First-principles data

At the HSE06 hybrid DFT level, trigonal LaPtBr (lanthanum platinum bromide) (space group P-3m1, trigonal) shows a calculated least direct gap of 1.67 eV.
At the HSE06 hybrid DFT level, CsKSb2O4 (space group C2) shows a calculated least direct gap of 3.42 eV, a calculated band gap with spin-orbit coupling of 3.35 eV and a calculated least direct gap with spin-orbit coupling of 3.41 eV.
According to r2SCAN+rVV10, K3Rh2Cl9 (space group P63/mmc) has a calculated least direct gap of 1.61 eV.
According to HSE06 hybrid DFT, BaMgBe2F8 (space group C2/m) has a calculated least direct gap of 9.24 eV and a calculated band gap with spin-orbit coupling of 9.24 eV.
According to HSE06 hybrid DFT, monoclinic K<sub>3</sub>CeNp<sub>2</sub>S<sub>6</sub> (potassium cerium neptunium sulfide) (space group C2/m, monoclinic) has a calculated least direct gap of 1.75 eV.
According to HSE06 hybrid DFT, trigonal Nb<sub>2</sub>VS<sub>4</sub> (niobium vanadium sulfide) (space group P-31m, trigonal) has a calculated least direct gap of 0.35 eV.
At the HSE06 hybrid DFT level, tetragonal pentaborane(9) (B<sub>5</sub>H<sub>9</sub>) (space group I4mm, tetragonal) shows a calculated least direct gap of 7.13 eV.
At the r2SCAN meta-GGA level, Li2TaO3 (space group C2) shows a calculated least direct gap of 1.20 eV.